Simulation summary

At the r2SCAN+rVV10 level, lithium metaborate (Pmc21, #26) shows a conventional cell volume of 57.04 Å³ and a number of formula units Z of 2. According to r2SCAN, YAl2Ge2 (P-3m1, #164) has a conventional cell volume (Z = 1) of 103.3 Å³. According to PET-MAD-S 1.6+D3(BJ) (machine-learned potential), MgLa2Te4 (R-3m, #166) has a conventional cell volume (hexagonal axes, 21 atoms) of 744.1 Å³. At the N12 level, Mg2Ni8ZnAu (P-4m2, #115) shows a conventional cell volume of 148.0 Å³ and a number of formula units Z of 1.